Na3IrB (P4/nmm, tetragonal) | r²SCAN | cell volume 263.0 Å³ | number of atoms in the cell 10
MgHf3S6 (C2/m, monoclinic) | r2SCAN+rVV10 | unit cell volume 398.6 Å³ | number of formula units Z 2 | volume per atom 19.93 Å³
AuInO2 (P63/mmc, hexagonal) | PET-OMAD-S (machine-learned potential) | cell volume (8 atoms) 117.1 Å³ | volume per atom 14.64 Å³
Sm2Mn3Sb4S12 (C2/m, monoclinic) | PBEsol | cell volume (42 atoms) 871.5 Å³
Ru3Ga (Fm-3m, cubic) | PBEsol | unit-cell volume 218.6 Å³ | number of formula units Z 4
FeCoNi (I4mm, tetragonal) | EAM (force field) | unit cell volume (Z = 2) 67.87 Å³
C2H4N2Te2 (P21/c, monoclinic) | rVV10 | volume of the unit cell 317.2 Å³ | number of atoms in the cell 20 | volume per atom 15.86 Å³
HfNi12Al3 (P4/mmm) | r²SCAN | volume of the unit cell 181.9 Å³ | number of atoms in the cell 16